Q: What does r2SCAN meta-GGA give for WRuIr2O8 (Cmm2) (+2% uniaxial strain along [100])?
A: The maximum distance from Ru to its first-shell neighbors is 2.042 Å.